DFT results

Crystal	Symmetry	Theory	Unit cell volume (Z = 2) [Å³]
Sr6Ni3O11	Immm	r2SCAN	530.4